First-principles data

crystal  space group  functional  result
Cs2CaMgCl6 (cesium calcium magnesium chloride)  Fm-3m  r2SCAN+rVV10  centre of the filled Cs p states -5.76 eV
orthorhombic CsSrCl3  Pnma  r2SCAN+rVV10  centre of the filled Cs p states -5.64 eV; height of the Cl p band's lower edge above the Cs p band's upper edge 4.29 eV